When electron carriers in O12 Sr4 Ti3 Zr1 (Pmmm, orthorhombic) is calculated with HSE06 + SOC, the S (600 K, doping 1e+18 cm⁻³) is -690 μV/K, the S (600 K, doping 1e+19 cm⁻³) is -492 μV/K, the S (600 K, doping 1e+20 cm⁻³) is -297 μV/K and the S (600 K, doping 1e+21 cm⁻³) is -124 μV/K.
We ran r²SCAN, from the Fermi surface on Sb1 Te4 Y2 (Cmcm, orthorhombic) and found that its mean plasma energy ħω_p is 4.93 eV.
When Mg1 Rh4 Sn2 (R$\bar{3}$m, rhombohedral) is calculated with r²SCAN, the computed bandgap is 0.00 eV.
When As1 Be1 Zr2 (P2$_{1}$/m, monoclinic) is calculated with r²SCAN, the ΔH$_{f}$ is -0.89 eV per atom.
We ran HSEsol on Bi2S3 (P31c) and found that its computed minimum direct band gap is 1.619 eV. In experiments on Bi2S3 (Pnma), the smallest direct gap is 1.7 eV (electrodeposited film).
When In1 Te2 (Cmcm, orthorhombic) is calculated with r²SCAN+rVV10, the ρ × λ (worst axis) is 90.5 ×10⁻¹⁶ Ω m².
We ran HSE on TiSi3C4 (Cm) and found that its computed minimum direct band gap is 2.444 eV and its hole effective mass m$_{h}$* harmonically averaged over directions is 0.905 m_e.
We ran r²SCAN on aluminum substituting for beryllium (Al$_{Be}$) (next to 10 Be, 1 Ni and 3 Zn) in Be6 Ni1 Zn1 (R$\bar{3}$m, rhombohedral) (1 in 24) and found that its length of lattice vector a is 3.704 Å, its c-axis lattice parameter is 18.45 Å, its average of the 14 shortest interatomic distances from the doping site is 2.513 Å and its ΔV/V (per-atom volumes) is 2.989 %.
We ran r²SCAN on Co1 Cr1 S3 (P2$_{1}$/m, monoclinic) and found that its one-dimensional rms displacement of Co atoms at 298 K is 0.066 Å, its one-dimensional rms displacement of Cr atoms at 298 K is 0.078 Å and its one-dimensional rms displacement of S atoms at 298 K is 0.076 Å.
We ran r²SCAN on La1 Ni1 P2 Sc1 (P6$_{3}$mc, hexagonal) and found that its DOS(E$_{F}$) is 0.029 per eV per atom.
When Ca1 P2 (P2$_{1}$/c, monoclinic) is calculated with r²SCAN, the E$_{hull}$ is 45 meV/atom, the energy of cohesion is 3.86 eV per atom and the density ρ is 2.56 g/cm^3.
We ran r²SCAN with HSE06 band edges on a silver/zinc oxide (000$\bar{1}$) Schottky junction (remark: this method failed its lab check) and found that its Schottky barrier height for electrons is 1.22 eV and its Schottky barrier height for holes is 1.28 eV. In the lab, Ag on ZnO shows a Schottky barrier for electrons of 0.68 eV ((10-10) face, n-type).
When Ni4 Sc1 Si4 Zr2 (Immm, orthorhombic) is calculated with r²SCAN, the elastic stiffness constant C$_{44}$ is 104 GPa, the elastic stiffness constant C$_{55}$ is 108 GPa and the elastic stiffness constant C$_{66}$ is 122 GPa.
We ran r²SCAN, of the electrons alone, at long wavelengths on LiBiI4 (P2/m) and found that its optical birefringence is 0.356 and its real part of the refractive index is 2.300.
When Zn2InGa2 (I4/mmm) is calculated with r²SCAN, the Bader partial charge averaged over Zn sites is -0.13 e, the Bader partial charge averaged over In sites is 0.34 e and the Bader partial charge averaged over Ga sites is -0.04 e.
When non-crystalline B$_{31}$Ta$_{20}$Ti$_{49}$ is calculated with r²SCAN (remark: a learned potential made the glass), the density ρ is 7.55 g/cm^3.
When Al1 Pt1 Rh2 (P4/mmm, tetragonal) is calculated with HSE, the computed bandgap is 0.00 eV.
We ran r²SCAN on monoclinic celsian barium aluminum silicate and found that its computed bandgap is 5.53 eV.
When Ag3 Cl8 Np1 (R$\bar{3}$m, rhombohedral) is calculated with r²SCAN+rVV10, the DOS(E$_{F}$) is 0.69 per eV per atom.
We ran r²SCAN on Ba1 Na2 O4 Si1 (I$\bar{4}$2m, tetragonal) and found that its d$_{NN}$(Si–O) is 1.65 Å, its d$_{NN}$(Na–O) is 2.26 Å and its d$_{NN}$(Ba–O) is 2.82 Å.
We ran r²SCAN on AlZrSbO6 (P42nm) and found that its computed minimum direct band gap is 3.26 eV and its computed E$_{g}$^SOC is 3.26 eV.
We ran r²SCAN on Pt2SnGe2 (C2/m) and found that its unscreened free-carrier plasma energy ħω_p is 5.41 eV, its smallest eigenvalue of the unscreened plasma frequency tensor is 4.85 eV, its ħω of the lowest plasmon is 18.20 eV, its α$_{s}$ (opaque sample) is 41 %, its light transmittance τ$_{v}$ of a 10 nm layer is 22 % and its width of the energy range where the principal components of Re ε differ in sign is 0.00 eV.
When Cs2TlRhF6 (Fm-3m) is calculated with r²SCAN, the E$_{hull}$ is 0.0 meV/atom, the energy of cohesion is 3.83 eV per atom, the density ρ is 5.81 g/cm^3 and the formation enthalpy with spin-orbit coupling is -2.399 eV per atom.
When barium hexafluorogermanate (11$\bar{2}$0) covered by TaNi$_{2}$(001) is calculated with r²SCAN+rVV10, the smallest cross-interface atomic separation is 2.11 Å and the interfacial dipole is 0.921 eV.
We ran r²SCAN on In2 O1 Y4 (I4/mmm, tetragonal) and found that its dip position in the reflection spectrum is 400 nm and its reflectivity at the dip wavelength is 33 %.
We ran r²SCAN on B4 Ir4 Sm1 (P4$_{2}$/n, tetragonal) and found that its mean ε2 over 800–2500 nm (interband only, no Drude term) is 25.
We ran GGA-PBEsol on Ga1 In1 Lu2 O6 (C2/m, monoclinic) (remark: doubtful) and found that its hole effective mass m$_{h}$* harmonically averaged over directions is 2.896 m_e.
When Br on Se's site in beta-GeSe2 (P21/c) (site 4e at 0.23 0.12 0.9) is calculated with r²SCAN+rVV10 with HSE06 band edges, the N$_{unpaired}$ (q = +1) is 0.00, the N$_{unpaired}$ (q = 0) is 1 and the N$_{unpaired}$ (q = -1) is 0.00.
We ran r²SCAN with HSE06 band edges on a hydrogen interstitial defect (H$_{i}$) in Ba1 Cu1 F1 Se1 (P4/nmm, tetragonal) and found that its N$_{unpaired}$ (q = +1) is 0.00, its N$_{unpaired}$ (q = 0) is 1 and its N$_{unpaired}$ (q = -1) is 0.00.
We ran optB88-vdW on Ge1 P1 Ru2 Sr1 (I4mm, tetragonal) and found that its computed bandgap is 0.00 eV.
When C12H36Cl2P4W (I-42m) is calculated with r²SCAN+rVV10, the d$_{NN}$(C–H) is 1.09 Å, the d$_{NN}$(C–P) is 1.83 Å, the d$_{NN}$(W–P) is 2.46 Å and the d$_{NN}$(W–Cl) is 2.47 Å.
We ran r²SCAN on C3 Ga3 Nb2 Ta4 (C2/c, monoclinic) and found that its N_5d(E$_{F}$) of Ta in states/(eV·Ta atom) is 0.61, its N_4d(E$_{F}$) of Nb in states/(eV·Nb atom) is 0.78, its N_4s(E$_{F}$) of Ga in states/(eV·Ga atom) is 0.006, its N_4p(E$_{F}$) of Ga in states/(eV·Ga atom) is 0.13 and its N_2p(E$_{F}$) of C in states/(eV·C atom) is 0.065.